Crystal	Symmetry	Case	Theory	Remark	Result
Mg2CdS3	Fdd2	aluminum substituting for magnesium (AlMg), on the 8a site, fractional coordinates 0, 0, 0	DD-RSH-CAM	-	transition level above valence band (+1/0) 4.40 eV; transition level below conduction band (+1/0) 0.07 eV
Mg3HgO4	Cmmm	Li on Mg's site, site 4f at 0.25 0.25 0.5	r2SCAN with HSE06 band edges	further charges may be stable	transition level above valence band (0/-1) 0.53 eV; transition level below conduction band (0/-1) 1.61 eV
AgCd2AlS4	I-42m	aluminum vacancy (VAl)	r2SCAN with HSE06 band edges	further charges may be stable	transition level above valence band (0/-1) 1.22 eV; transition level below conduction band (0/-1) 1.25 eV; transition level above valence band (-1/-2) 1.92 eV; transition level below conduction band (-1/-2) 0.55 eV; transition level above valence band (-2/-3) 1.96 eV; transition level below conduction band (-2/-3) 0.51 eV
HfZrO4	Pc	Si on Hf's site next to Sr on Hf's site, an ordered alloy	PBE0	the host may rearrange around Si_Hf–Sr_Hf(0)	transition level above valence band (0/-2) 2.02 eV
ZnTiF6	R-3	Zn vacancy	r2SCAN with HSE06 band edges	-	transition level above valence band (-1/-2) 2.28 eV; transition level below conduction band (-1/-2) 4.26 eV
reidite (zirconium silicate)	-	silicon self-interstitial (Si_i)	HSE	further charges may be stable	transition level above valence band (+4/+2) 4.14 eV; transition level below conduction band (+4/+2) 1.83 eV; transition level above valence band (+2/0) 4.77 eV; transition level below conduction band (+2/0) 1.21 eV
ordered Hg0.25Zn0.75Te	Pmn21	lithium substituting for mercury (LiHg)	HSE	-	transition level above valence band (0/-1) 0.05 eV; transition level below conduction band (0/-1) 1.59 eV
La3Cu3Sb4	I-43d	copper self-interstitial (Cu_i)	r2SCAN with HSE06 band edges	-	transition level above valence band (+1/0) 0.53 eV; transition level below conduction band (+1/0) 0.01 eV
monoclinic HfO2	P21/c	Nb on Hf's site next to S on O's site	PBE0	some electrons of Nb_Hf–S_O(-2) may be the host's own; a level of Nb_Hf–S_O may be missing	transition level above valence band (-1/-2) 5.94 eV
β-silicon nitride	P63/m	phosphorus substituting for silicon neighboring carbon substituting for nitrogen (PSi–CN)	r²SCAN	some electrons of C_N–P_Si(-4) may be the host's own; C_N–P_Si(-4) may not be converged	transition level above valence band (-2/-4) 4.91 eV
CaMg2Bi2	P-3m1	Mg vacancy	r2SCAN+rVV10 with HSE06 band edges	-	transition level above valence band (0/-1) 0.01 eV; transition level below conduction band (0/-1) 1.10 eV; transition level above valence band (-1/-2) 0.06 eV; transition level below conduction band (-1/-2) 1.06 eV
ScAlTeO6	P-31c	tellurium vacancy (VTe)	HSE	further charges may be stable	transition level above valence band (+3/+1) 1.47 eV; transition level below conduction band (+3/+1) 3.82 eV; transition level above valence band (+1/0) 1.93 eV; transition level below conduction band (+1/0) 3.37 eV; transition level above valence band (0/-2) 2.73 eV; transition level below conduction band (0/-2) 2.57 eV